Formula  Space group  Method  Remark  Total magnetic moment per atom [μB per atom]
orthorhombic ZrVCr  Imma  r2SCAN meta-GGA  -  0.00
cubic Pr12Ni6Bi  Im-3  r2SCAN+rVV10  4f moments left out  0.00